Computed values

Task: estimate the r2SCAN result for La3BC2F2 [Pnma, no. 62].
Answer: enthalpy of formation -1.84 eV/atom

Task: estimate the HSE06 result for Li3Al(BO3)2 [P-1, no. 2].
Answer: ε_inf 2.48, index of refraction 1.58, n_max − n_min 0.062, electronic zero-frequency reflectivity R(0) 0.050 and electronic polarizability 9.00 Å³ per formula unit

Task: estimate the r2SCAN result for Hf6PdGe2 [P-62m, no. 189].
Answer: reflectivity at 450 nm 49 %, reflectivity at 550 nm 52 %, reflectivity at 633 nm 58 % and reflectivity at 650 nm 58 %

Q: What does r2SCAN + SOC give for Ba5Ti2N6 [P-1, no. 2]?
A: The intrinsic σ/τ at 900 K is 0.00012 ×10¹⁸ per Ω m s.

Q: What does r2SCAN give for Ta6RhPt [Pm-3, no. 200]?
A: The plasma frequency is 2.81 eV, the r.m.s. Fermi speed is 2.58 ×10⁵ m/s and the ρλ is 18.8 ×10⁻¹⁶ Ω m².

Task: estimate the r2SCAN+rVV10 result for ScInSnI6 [P312, no. 149].
Answer: ΔE_hull 40 meV per atom, cohesive energy (E_coh) 3.01 eV/atom, volumetric mass density 4.61 g/cm³ and DFT+SOC formation energy -0.870 eV/atom

Task: estimate the PBEsol result for Te substituting for As in Cs3Li3As2 [R-3m] (1 in 8) (remark: doubtful).
Answer: substitution energy E_sub -0.56 eV

Task: estimate the r2SCAN result for CuTiTaS4 [Imma, no. 74].
Answer: plasma frequency 2.01 eV, r.m.s. Fermi speed 2.48 ×10⁵ m/s, ρλ 33.7 ×10⁻¹⁶ Ω m², lowest free-carrier plasma energy 1.63 eV, plasma frequency along the direction where it is highest 2.21 eV and product of bulk resistivity and mean free path (ρ0λ) along the optimal axis 29.1 ×10⁻¹⁶ Ω m²